{"formula": "Ca2Mn3CuGe4", "sg": "P-4m2", "xc": "r²SCAN", "volume magnetization μ0M [T]": 0.25, "degree of spin polarisation at the Fermi energy [%]": 6}
{"formula": "Mg2IrGe2", "sg": "C2/m", "xc": "r²SCAN", "Fermi-level density of states g(EF) in the presence of SOC [per eV per atom]": 0.29}
{"formula": "Ca3MgIn", "sg": "Cmcm", "xc": "r²SCAN", "Mg-site Vzz [×10²¹ V/m²]": -0.33, "asymmetry parameter η of the Mg EFG tensor": 0.02, "Mg quadrupolar coupling constant CQ (absolute value) [MHz]": 1.57, "highest Mg NQR frequency [MHz]": 0.471, "In-site Vzz [×10²¹ V/m²]": 2.19, "asymmetry parameter η of the In EFG tensor": 0.04}
{"formula": "PaPuP2", "sg": "R-3m", "xc": "r²SCAN", "density of states at the Fermi level [per eV per atom]": 0.68}
{"formula": "Y2VO5", "sg": "C2/c", "xc": "r2SCAN+U", "volume magnetization μ0M [T]": 0.10}
{"formula": "scheelite-type SrMoO4", "case": "Co_Mo defect, 25% Co doping", "xc": "LDA", "net spin magnetisation per cell [μB]": 1, "highest spin magnetic moment among all atomic sites [μB]": 0.503}
{"formula": "IrSiSe", "sg": "P21/c", "xc": "B1WC", "calculated minimum direct band gap [eV]": 1.991}
{"formula": "Ru2PtCu4Al3", "sg": "P3m1", "case": "on the lattice of Co2PtCu4Al3", "xc": "BEEF-vdW", "calculated E_gap [eV]": 0.00}